Simulation summary

## Pd3Cu3Zn2 in Pmmm
r2SCAN results
4d-projected local density of states at the Fermi level per eV per palladium atom: 0.17
3d-projected local density of states at the Fermi level per eV per copper atom: 0.083
3d-projected local density of states at the Fermi level per eV per zinc atom: 0.010

## SrMgPd<sub>2</sub>Ga intermetallic in I-4m2
r2SCAN results
4d-projected local density of states at the Fermi level per eV per strontium atom: 0.46
4d-projected local density of states at the Fermi level per eV per palladium atom: 0.18
4s-projected local density of states at the Fermi level per eV per gallium atom: 0.073
4p-projected local density of states at the Fermi level per eV per gallium atom: 0.64

## Mg<sub>3</sub>ZrPd<sub>4</sub> intermetallic in P4/mmm
r2SCAN results
4d-projected local density of states at the Fermi level per eV per zirconium atom: 1.65
4d-projected local density of states at the Fermi level per eV per palladium atom: 0.23

## BHf<sub>6</sub>Si<sub>2</sub> in P-62m
r2SCAN results
5d-projected local density of states at the Fermi level per eV per hafnium atom: 0.57
3p-projected local density of states at the Fermi level per eV per silicon atom: 0.11
2p-projected local density of states at the Fermi level per eV per boron atom: 0.080

## AgRuSbO6 in C2/c
r2SCAN results
4d-projected local density of states at the Fermi level per eV per silver atom: 0.054
4d-projected local density of states at the Fermi level per eV per ruthenium atom: 0.041
5s-projected local density of states at the Fermi level per eV per antimony atom: 0.001
5p-projected local density of states at the Fermi level per eV per antimony atom: 0.002
2p-projected local density of states at the Fermi level per eV per oxygen atom: 0.020

## scandium ruthenium germanide Sc<sub>2</sub>RuGe in P4/mmm
r2SCAN results
3d-projected local density of states at the Fermi level per eV per scandium atom: 0.33
4d-projected local density of states at the Fermi level per eV per ruthenium atom: 0.56
4s-projected local density of states at the Fermi level per eV per germanium atom: 0.059
4p-projected local density of states at the Fermi level per eV per germanium atom: 0.21

## ErV2Al20 in Fd-3m
r2SCAN results
5d-projected local density of states at the Fermi level per eV per erbium atom: 0.47
3d-projected local density of states at the Fermi level per eV per vanadium atom: 0.77
3p-projected local density of states at the Fermi level per eV per aluminum atom: 0.18

## Cu2Au5Zn2 in C2/m
r2SCAN results
3d-projected local density of states at the Fermi level per eV per copper atom: 0.10
5d-projected local density of states at the Fermi level per eV per gold atom: 0.071
3d-projected local density of states at the Fermi level per eV per zinc atom: 0.007

## copper zinc indium selenide Cu<sub>2</sub>ZnInSe<sub>4</sub> in I-42m
r2SCAN results
3d-projected local density of states at the Fermi level per eV per copper atom: 0.83
3d-projected local density of states at the Fermi level per eV per zinc atom: 0.024
5s-projected local density of states at the Fermi level per eV per indium atom: 0.007
5p-projected local density of states at the Fermi level per eV per indium atom: 0.036
4p-projected local density of states at the Fermi level per eV per selenium atom: 0.60

## AgGa<sub>4</sub>Al intermetallic in C2/c
r2SCAN results
4d-projected local density of states at the Fermi level per eV per silver atom: 0.073
4s-projected local density of states at the Fermi level per eV per gallium atom: 0.10
4p-projected local density of states at the Fermi level per eV per gallium atom: 0.30
3p-projected local density of states at the Fermi level per eV per aluminum atom: 0.29

## NbVCo<sub>2</sub> intermetallic in P4/mmm
r2SCAN results
4d-projected local density of states at the Fermi level per eV per niobium atom: 0.48
3d-projected local density of states at the Fermi level per eV per vanadium atom: 0.73
3d-projected local density of states at the Fermi level per eV per cobalt atom: 0.17

## HfTiFe intermetallic in Imma
r2SCAN results
5d-projected local density of states at the Fermi level per eV per hafnium atom: 0.45
3d-projected local density of states at the Fermi level per eV per titanium atom: 0.51
3d-projected local density of states at the Fermi level per eV per iron atom: 0.23

## IrZn<sub>15</sub> intermetallic in P-6m2
r2SCAN results
5d-projected local density of states at the Fermi level per eV per iridium atom: 0.39
3d-projected local density of states at the Fermi level per eV per zinc atom: 0.006

## Zr6Pd2O in P21/c
r2SCAN results
4d-projected local density of states at the Fermi level per eV per zirconium atom: 0.78
4d-projected local density of states at the Fermi level per eV per palladium atom: 0.16
2p-projected local density of states at the Fermi level per eV per oxygen atom: 0.044

## Sr<sub>2</sub>FeRh<sub>2</sub> intermetallic in C2/c
r2SCAN results
4d-projected local density of states at the Fermi level per eV per strontium atom: 0.28
3d-projected local density of states at the Fermi level per eV per iron atom: 0.61
4d-projected local density of states at the Fermi level per eV per rhodium atom: 0.24

## strontium platinum tin silicide Sr<sub>2</sub>Pt<sub>4</sub>Sn<sub>3</sub>Si in P-4m2
r2SCAN results
4d-projected local density of states at the Fermi level per eV per strontium atom: 0.39
5d-projected local density of states at the Fermi level per eV per platinum atom: 0.27
5s-projected local density of states at the Fermi level per eV per tin atom: 0.047
5p-projected local density of states at the Fermi level per eV per tin atom: 0.44
3p-projected local density of states at the Fermi level per eV per silicon atom: 0.36

## BaSr2Ca2 in P4/mbm
r2SCAN results
5d-projected local density of states at the Fermi level per eV per barium atom: 0.90
4d-projected local density of states at the Fermi level per eV per strontium atom: 0.87
3d-projected local density of states at the Fermi level per eV per calcium atom: 0.51

## yttrium magnesium copper germanide Y<sub>2</sub>MgCu<sub>3</sub>Ge<sub>4</sub> in P-4m2
r2SCAN results
4d-projected local density of states at the Fermi level per eV per yttrium atom: 0.37
3d-projected local density of states at the Fermi level per eV per copper atom: 0.11
4s-projected local density of states at the Fermi level per eV per germanium atom: 0.045
4p-projected local density of states at the Fermi level per eV per germanium atom: 0.28

## Y8PtIn3 in P63mc
r2SCAN results
4d-projected local density of states at the Fermi level per eV per yttrium atom: 0.58
5d-projected local density of states at the Fermi level per eV per platinum atom: 0.13
5s-projected local density of states at the Fermi level per eV per indium atom: 0.008
5p-projected local density of states at the Fermi level per eV per indium atom: 0.18

## ZrCuGa<sub>2</sub> intermetallic in P4/mmm
r2SCAN results
4d-projected local density of states at the Fermi level per eV per zirconium atom: 0.73
3d-projected local density of states at the Fermi level per eV per copper atom: 0.13
4s-projected local density of states at the Fermi level per eV per gallium atom: 0.014
4p-projected local density of states at the Fermi level per eV per gallium atom: 0.16

## sodium platinum bromide Na<sub>2</sub>PtBr<sub>5</sub> in Cmcm
r2SCAN+rVV10 results
5d-projected local density of states at the Fermi level per eV per platinum atom: 0.21
4p-projected local density of states at the Fermi level per eV per bromine atom: 0.051

## ScTi2AlN in P4/mmm
r2SCAN results
3d-projected local density of states at the Fermi level per eV per scandium atom: 0.65
3d-projected local density of states at the Fermi level per eV per titanium atom: 1.37
3p-projected local density of states at the Fermi level per eV per aluminum atom: 0.096
2p-projected local density of states at the Fermi level per eV per nitrogen atom: 0.065

## yttrium aluminum telluride Y<sub>2</sub>AlTe in Cmcm
r2SCAN+rVV10 results
4d-projected local density of states at the Fermi level per eV per yttrium atom: 0.94
3p-projected local density of states at the Fermi level per eV per aluminum atom: 0.30
5s-projected local density of states at the Fermi level per eV per tellurium atom: 0.005
5p-projected local density of states at the Fermi level per eV per tellurium atom: 0.091

## cesium silver manganese telluride CsAgMnTe<sub>3</sub> in P2<sub>1</sub>/m
r2SCAN+rVV10 results
4d-projected local density of states at the Fermi level per eV per silver atom: 0.076
3d-projected local density of states at the Fermi level per eV per manganese atom: 0.30
5s-projected local density of states at the Fermi level per eV per tellurium atom: 0.014
5p-projected local density of states at the Fermi level per eV per tellurium atom: 0.60

## WCo<sub>2</sub>Ni intermetallic in P4/mmm
r2SCAN results
5d-projected local density of states at the Fermi level per eV per tungsten atom: 0.54
3d-projected local density of states at the Fermi level per eV per cobalt atom: 0.37
3d-projected local density of states at the Fermi level per eV per nickel atom: 0.29

## Ag<sub>2</sub>AuGeTe<sub>4</sub> in I-42m
r2SCAN+rVV10 results
4d-projected local density of states at the Fermi level per eV per silver atom: 0.21
5d-projected local density of states at the Fermi level per eV per gold atom: 0.32
4s-projected local density of states at the Fermi level per eV per germanium atom: 0.016
4p-projected local density of states at the Fermi level per eV per germanium atom: 0.052
5s-projected local density of states at the Fermi level per eV per tellurium atom: 0.005
5p-projected local density of states at the Fermi level per eV per tellurium atom: 0.72

## SmAuAl in Pnma
r2SCAN results
5d-projected local density of states at the Fermi level per eV per samarium atom: 0.89
5d-projected local density of states at the Fermi level per eV per gold atom: 0.10
3p-projected local density of states at the Fermi level per eV per aluminum atom: 0.53

## Ta4V2Si5 in Ibam
r2SCAN results
5d-projected local density of states at the Fermi level per eV per tantalum atom: 0.71
3d-projected local density of states at the Fermi level per eV per vanadium atom: 1.09
3p-projected local density of states at the Fermi level per eV per silicon atom: 0.095

## GaGeSb in P-3m1
r2SCAN+rVV10 results
4s-projected local density of states at the Fermi level per eV per gallium atom: 0.002
4p-projected local density of states at the Fermi level per eV per gallium atom: 0.027
4s-projected local density of states at the Fermi level per eV per germanium atom: 0.017
4p-projected local density of states at the Fermi level per eV per germanium atom: 0.048
5s-projected local density of states at the Fermi level per eV per antimony atom: 0.003
5p-projected local density of states at the Fermi level per eV per antimony atom: 0.064

## Mn2WGe in I4/mmm
r2SCAN results
3d-projected local density of states at the Fermi level per eV per manganese atom: 0.42
5d-projected local density of states at the Fermi level per eV per tungsten atom: 0.59
4s-projected local density of states at the Fermi level per eV per germanium atom: 0.007
4p-projected local density of states at the Fermi level per eV per germanium atom: 0.097

## titanium ruthenium sulfide Ti<sub>4</sub>RuS<sub>8</sub> in C2/m
r2SCAN results
3d-projected local density of states at the Fermi level per eV per titanium atom: 0.92
4d-projected local density of states at the Fermi level per eV per ruthenium atom: 0.62
3p-projected local density of states at the Fermi level per eV per sulfur atom: 0.097

## Al<sub>3</sub>Hf<sub>2</sub>NiRh<sub>2</sub>Zr in Amm2
r2SCAN results
5d-projected local density of states at the Fermi level per eV per hafnium atom: 0.54
4d-projected local density of states at the Fermi level per eV per zirconium atom: 0.62
3d-projected local density of states at the Fermi level per eV per nickel atom: 0.39
4d-projected local density of states at the Fermi level per eV per rhodium atom: 0.40
3p-projected local density of states at the Fermi level per eV per aluminum atom: 0.38